Calculated properties

crystal, space group, theory, unit cell volume (40 atoms) [Å³]
CoNi4B5, Cmcm, r2SCAN, 313.6